Computed values

| crystal | space group | lab value | theory | result |
|---|---|---|---|---|
| orthorhombic MnSbTe$_3$ | Pnma | - | DFT-HSE06 | calculated spin-resolved band gap (one channel) 1.47 eV |
| ferroelectric LiNbO3 | R3c | formation enthalpy -1365.2 kJ/mol (hexagonal, 298 K) | HSE06+D3 | formation energy -2.67 eV/atom |